{"formula": "IrRuO4", "sg": "Cmmm", "case": "+2% uniaxial strain along [010]", "xc": "r²SCAN", "distance from ruthenium to the furthest atom in its first coordination sphere [Å]": 1.981, "average strain perpendicular to the loading direction [%]": -0.342}
{"formula": "CsAlN4H8(100) surface", "sg": "P4/n", "case": "H termination above NH, from the bulk band edges", "xc": "HSE06", "surface ionization potential [eV]": 4.96}
{"formula": "CsPdCr2O8", "sg": "P-3", "xc": "r²SCAN", "principal EFG component V_zz at the Cs site [×10²¹ V/m²]": 4.56, "η of the EFG at Cs": 0.04, "Cs quadrupolar coupling magnitude [MHz]": 0.378, "Cs NQR frequency ν_NQR (highest line) [MHz]": 0.081, "principal EFG component V_zz at the Cr site [×10²¹ V/m²]": 0.93, "η of the EFG at Cr": 0.20}
{"formula": "Cmcm SrSn(001) on P21/c NdCuS2(001)", "xc": "r2SCAN+rVV10 with HSE06 band edges", "remark": "this method failed a lab check: a barrier's change between two metals on one substrate; 4f levels left out", "Schottky barrier Φ_n [eV]": 0.484, "Schottky barrier Φ_p [eV]": 1.59}
{"formula": "BeCu2SiTe4(001) surface", "sg": "I-42m", "case": "a half-occupied layer of Cu termination above 2 Te, from the bulk band edges", "xc": "r2SCAN+rVV10", "surface electron affinity (EA) [eV]": 3.96}
{"formula": "GdCs3Sb2O6", "sg": "P-3m1", "case": "at 600 K", "xc": "r²SCAN", "lattice component of thermal conductivity (κ_l) [W m⁻¹ K⁻¹]": 1.1, "isotopically pure κ_ph [W m⁻¹ K⁻¹]": 1.1, "phonon thermal conductivity for a grain size of 100 nm [W m⁻¹ K⁻¹]": 0.94, "lattice component of thermal diffusivity [mm²/s]": 0.64, "heat capacity at constant volume (C_v) [MJ/(m³ K)]": 1.76, "heat-capacity-weighted anharmonic phonon linewidth as a percentage of frequency": 6.0}
{"formula": "ScCe3K4S8", "sg": "R-3m", "xc": "r2SCAN+rVV10", "first-neighbor distance r(Sc–S) [Å]": 2.68, "first-neighbor distance r(Ce–S) [Å]": 2.84, "first-neighbor distance r(K–S) [Å]": 3.16}
{"formula": "copper(II) chromate", "sg": "C2/c", "xc": "HSE06", "calculated smallest direct band-gap energy E_g,dir [eV]": 2.86}
{"formula": "mercury(II) iodide nitrate", "sg": "Pnma", "xc": "r2SCAN+rVV10", "hole mass along the b-axis [mₑ]": 3.6, "hole effective mass along a [mₑ]": 10, "hole effective mass along the c axis [mₑ]": 11}
{"formula": "Cu3Bi4SrO12", "sg": "Im-3", "xc": "r2SCAN+U", "η of the EFG at Cu": 0.39, "Cu quadrupolar coupling magnitude [MHz]": 36.9, "Cu NQR frequency ν_NQR (highest line) [MHz]": 18.9, "principal EFG component V_zz at the O site [×10²¹ V/m²]": -9.99, "η of the EFG at O": 0.61, "O quadrupolar coupling magnitude [MHz]": 6.19}
{"formula": "aluminum antimonide", "sg": "P63mc", "xc": "HSE06", "calculated smallest direct band-gap energy E_g,dir [eV]": 1.77, "experiment": "AlSb (zincblende, F-43m): smallest direct gap = 2.39 eV (0 K)"}
{"formula": "SnZnAg3", "sg": "P21/m", "xc": "r²SCAN", "G-modulus [GPa]": 24.7, "E [GPa]": 67.3, "Poisson's ratio (μ)": 0.36, "ρ_calc [g/cm^3]": 9.00, "hydrostatic bulk modulus [GPa]": 82.0, "universal elastic anisotropy index": 0.47}